Simulation summary

We ran PBEsol on CaIn2Te (space group P4/mmm) and found that its magnetic moment per formula unit is 0.00 μB.
We ran HSE06+D3 on BaFeF4 (space group Cmc21) (remark: in its own antiferromagnetic order) and found that its magnetic moment per formula unit is 0.00 μB.
When Heusler Ru2MnGa (space group Fm-3m) is calculated with r²SCAN (remark: not the ground state), the magnetic moment per formula unit is 2.20 μB.
We ran LAK on Sr2RuPbO6 (space group I4/m) (remark: another spin order may be lower) and found that its magnetic moment per formula unit is 2.55 μB.